DFT results

Within DFT-r2SCAN, TmNiSn in Pnma (remark: 4f levels left out) is found to have an energy above hull of 0.0 meV/atom, a states at Fermi level of 0.48 per eV per atom, an unenhanced Sommerfeld coefficient of 3.42 mJ/(mol K²), a density of 9.85 g/cm³ and a formation energy with spin-orbit coupling of -0.707 eV/atom.
Within DFT-r2SCAN, YScAl in P-62m is found to have an energy above hull of 21 meV/atom, a cohesive energy of 4.25 eV/atom, a states at Fermi level of 0.75 per eV per atom, an unenhanced Sommerfeld coefficient of 5.28 mJ/(mol K²) and a density of 3.56 g/cm³.